First-principles data

Within DFT-HSE06, Mn2TbBaO6 [Cmmm, No. 65] (remark: 4f levels left out) is found to have a calculated band-gap energy of 0.00 eV.
inverse trirutile Cr2TeO6 was studied in DFT-HSE06, where its calculated band-gap energy equals 3.46 eV.
Within DFT-HSE06, AuKBr4 [P21/c, No. 14] is found to have a calculated band-gap energy of 1.70 eV.
Sn2ScLiO6 [R3, No. 146] (uniaxial [0001] strain of -1.2%) was studied in r²SCAN+rVV10, where its calculated band-gap energy equals 3.48 eV.
Within DFT-HSE06, ZnLiRbH4 [P21/m, No. 11] is found to have a calculated band-gap energy of 5.26 eV.
Within DFT-HSE06, In2BaGe [Cmcm, No. 63] is found to have a calculated band-gap energy of 0.00 eV.
Within DFT (LDA), cubic thallium cadmium sulfate is found to have a calculated band-gap energy of 4.48 eV.
Within DFT-HSE06, Ga3In2AsP4 [Imm2, No. 44] is found to have a calculated band-gap energy of 1.59 eV.
Within DFT-HSE06, WMo3 [Fm-3m] is found to have a calculated band-gap energy of 0.00 eV.
Zn2PbCs2S4 [C2/m, No. 12] (+1.6% (001) biaxial strain) was studied in r²SCAN-L, where its calculated band-gap energy equals 1.71 eV.
Sc3C (11-20) [R-3m, No. 166] (film thickness 9.8 Å) was studied in HISS, where its calculated band-gap energy equals 0.00 eV.
Within DFT-HSE06, Ti2MnNa3Se6 [P-1, No. 2] is found to have a calculated band-gap energy of 1.20 eV.
Within DFT-r2SCAN, SrLi2GeSe2S2 [Fmm2, No. 42] is found to have a calculated band-gap energy of 2.15 eV.
In4Sc5La [P4/mmm, No. 123] was studied in DFT-r2SCAN, where its calculated band-gap energy equals 0.00 eV.
Within DFT-HSE06, PdCs4As2S8 [P-1, No. 2] is found to have a calculated band-gap energy of 2.97 eV.
Within DFT-PBEsol, Ni2TiSi2 [P4/mbm, No. 127] (at the lattice parameters of MoNi2Si2) is found to have a calculated band-gap energy of 0.00 eV.
Within DD-RSH-CAM, ZnSiPSb [Cc] is found to have a calculated band-gap energy of 1.35 eV.
Within DFT-HSE06, FeNa3Se3 [P21/c, No. 14] is found to have a calculated band-gap energy of 2.36 eV.
Within GW (G0W0@r²SCAN), ZnBa2O3 [C2/c, No. 15] is found to have a calculated band-gap energy of 4.96 eV.
Ag4SiS4 [C2] was studied in DFT-r2SCAN, where its calculated band-gap energy equals 0.77 eV.
NiAu2Sn4 [R-3m] was studied in DFT-PBEsol, where its calculated band-gap energy equals 0.00 eV.
Within DFT-HSE06, K5SiO5H [C2/m, No. 12] is found to have a calculated band-gap energy of 4.77 eV.
Within r²SCAN+SOC, Pt5W [P-62m, No. 189] (at 3 GPa) is found to have a calculated band-gap energy of 0.00 eV.
Within PBE+D3, CdCs2Ge3Se8 [P212121, No. 19] is found to have a calculated band-gap energy of 1.38 eV. Experimentally, it has a band gap of 2.49 eV (orthorhombic).
ScZrV2Bi2 [I4mm] was studied in DFT-HSE06, where its calculated band-gap energy equals 0.00 eV.
Within DFT-HSE06, C14 VBe2 [P63/mmc, No. 194] is found to have a calculated band-gap energy of 0.00 eV.
ordered In0.5Ga0.5P [P3m1, No. 156] (+3% (0001) biaxial strain) was studied in vdW-DF-cx, where its calculated band-gap energy equals 0.22 eV. Experimentally, unstrained In0.5Ga0.5P (alloy, F-43m) has a band gap of 1.85 eV (direct).
Within optPBE-vdW, vanadium ditelluride (VTe2) [R3m, No. 160] (at 1 GPa) is found to have a calculated band-gap energy of 0.00 eV.
Within DFT-HSE06, Al3NAs2 [I-4m2, No. 119] is found to have a calculated band-gap energy of 0.98 eV.
Sn2NaCl5 [Pnnm, No. 58] was studied in DFT-HSE06, where its calculated band-gap energy equals 3.74 eV.
α-magnesium antimonide was studied in r²SCANh, where its calculated band-gap energy equals 0.95 eV. As measured, Mg3Sb2 (P-3m1) has a band gap of 0.82 eV (α, 298 K).
gadolinium borate (GdBO3) [R-3c, No. 167] was studied in DFT-HSE06, where its calculated band-gap energy equals 6.70 eV.